{"compound": "orthorhombic Rb2CuMnSe4 (rubidium copper manganese selenide)", "space_group": "Fddd", "method": "r²SCAN+rVV10 shifted to the HSE06 gap", "theoretical onset above band gap [eV]": 0.10, "onset of direct absorption at 10 per μm [eV]": 0.67, "direct absorption at 589 nm [per μm]": 5.9, "efficiency of an ideal solar cell 0.5 μm thick by direct absorption [%]": 5.3}
{"compound": "TlCuSe", "space_group": "P4/nmm", "method": "r²SCAN+rVV10 shifted to the HSE06 gap", "theoretical onset above band gap [eV]": 1.10, "onset of direct absorption at 10 per μm [eV]": 1.60, "direct absorption at 589 nm [per μm]": 30, "efficiency of an ideal solar cell 0.5 μm thick by direct absorption [%]": 3.5}
{"compound": "orthorhombic Sc2RhPuO8 (scandium rhodium plutonium oxide)", "space_group": "Cmmm", "method": "r²SCAN shifted to the HSE06 gap", "theoretical onset above band gap [eV]": 0.43, "onset of direct absorption at 10 per μm [eV]": 2.41, "direct absorption at 589 nm [per μm]": 5.1, "efficiency of an ideal solar cell 0.5 μm thick by direct absorption [%]": 20.5}
{"compound": "K2ZrSe2S", "space_group": "C2/c", "method": "r²SCAN+rVV10 shifted to the HSE06 gap", "theoretical onset above band gap [eV]": 0.09, "onset of direct absorption at 10 per μm [eV]": 2.52, "direct absorption at 589 nm [per μm]": 0.00, "efficiency of an ideal solar cell 0.5 μm thick by direct absorption [%]": 12.6}
{"compound": "monoclinic CuGa2Te3I", "space_group": "Cm", "method": "r²SCAN+rVV10 shifted to the HSE06 gap", "theoretical onset above band gap [eV]": 0.37, "onset of direct absorption at 10 per μm [eV]": 2.53, "direct absorption at 589 nm [per μm]": 5.9, "efficiency of an ideal solar cell 0.5 μm thick by direct absorption [%]": 23.2}
{"compound": "Mn5O8", "space_group": "C2/m", "method": "r²SCAN+U shifted to the HSE06 gap", "theoretical onset above band gap [eV]": 0.03, "onset of direct absorption at 10 per μm [eV]": 2.92, "direct absorption at 589 nm [per μm]": 0.00, "efficiency of an ideal solar cell 0.5 μm thick by direct absorption [%]": 12.4}
{"compound": "monoclinic KC3O4N3", "space_group": "C2/m", "method": "r²SCAN shifted to the HSE06 gap", "theoretical onset above band gap [eV]": 0.30, "onset of direct absorption at 10 per μm [eV]": 1.97, "efficiency of an ideal solar cell 0.5 μm thick by direct absorption [%]": 20.0}
{"compound": "PaRhSbH", "space_group": "P3m1", "method": "r²SCAN shifted to the HSE06 gap + SOC", "theoretical onset above band gap [eV]": 0.24, "onset of direct absorption at 10 per μm [eV]": 0.77, "direct absorption at 589 nm [per μm]": 61, "efficiency of an ideal solar cell 0.5 μm thick by direct absorption [%]": 8.3}
{"compound": "monoclinic K2GaAs2 (potassium gallium arsenide)", "space_group": "P2_1/c", "method": "r²SCAN+rVV10 shifted to the HSE06 gap", "theoretical onset above band gap [eV]": 0.10, "onset of direct absorption at 10 per μm [eV]": 2.29, "direct absorption at 589 nm [per μm]": 4.5, "efficiency of an ideal solar cell 0.5 μm thick by direct absorption [%]": 22.8}
{"compound": "triclinic Gd6IrCl10 (gadolinium iridium chloride)", "space_group": "P-1", "method": "r²SCAN+rVV10 shifted to the HSE06 gap", "theoretical onset above band gap [eV]": 0.11, "onset of direct absorption at 10 per μm [eV]": 1.52, "direct absorption at 589 nm [per μm]": 13, "efficiency of an ideal solar cell 0.5 μm thick by direct absorption [%]": 15.3}
{"compound": "tetragonal Ba2HfMoO6 (barium hafnium molybdenum oxide)", "space_group": "I4/mmm", "method": "r²SCAN+U shifted to the HSE06 gap", "theoretical onset above band gap [eV]": 2.07, "onset of direct absorption at 10 per μm [eV]": 3.45, "direct absorption at 589 nm [per μm]": 0.11, "efficiency of an ideal solar cell 0.5 μm thick by direct absorption [%]": 2.0}
{"compound": "K2PtNp3O12", "space_group": "R-3m", "method": "r²SCAN shifted to the HSE06 gap", "theoretical onset above band gap [eV]": 0.40, "onset of direct absorption at 10 per μm [eV]": 3.57, "direct absorption at 589 nm [per μm]": 0.00, "efficiency of an ideal solar cell 0.5 μm thick by direct absorption [%]": 4.5}
{"compound": "rhombohedral BaSrPI", "space_group": "R3m", "method": "r²SCAN+rVV10 shifted to the HSE06 gap", "theoretical onset above band gap [eV]": 0.03, "onset of direct absorption at 10 per μm [eV]": 2.71, "direct absorption at 589 nm [per μm]": 0.00, "efficiency of an ideal solar cell 0.5 μm thick by direct absorption [%]": 19.0}
{"compound": "tetragonal AgBSe2", "space_group": "I-42d", "method": "r²SCAN shifted to the HSE06 gap", "theoretical onset above band gap [eV]": 0.27, "onset of direct absorption at 10 per μm [eV]": 3.44, "direct absorption at 589 nm [per μm]": 0.00, "efficiency of an ideal solar cell 0.5 μm thick by direct absorption [%]": 6.8}
{"compound": "CaRuO4", "space_group": "P-1", "method": "r²SCAN shifted to the HSE06 gap", "theoretical onset above band gap [eV]": 0.06, "onset of direct absorption at 10 per μm [eV]": 2.65, "direct absorption at 589 nm [per μm]": 0.00, "efficiency of an ideal solar cell 0.5 μm thick by direct absorption [%]": 15.1}
{"compound": "K2Zr7Cl18", "space_group": "P-1", "method": "r²SCAN+rVV10 shifted to the HSE06 gap", "theoretical onset above band gap [eV]": 0.03, "onset of direct absorption at 10 per μm [eV]": 1.21, "direct absorption at 589 nm [per μm]": 0.00, "efficiency of an ideal solar cell 0.5 μm thick by direct absorption [%]": 26.1}